Calculated properties

HSEsol gives In$_{2}$Zn$_{2}$S$_{5}$ (R3m, No. 160) a unit cell volume (hexagonal axes, 27 atoms) of 580.5 Å³.